Computed values

## WS₄ in #5
r²SCAN+D4 results
volume of the unit cell: 630.3 Å³
number of atoms in the cell: 30
volume per atom: 21.01 Å³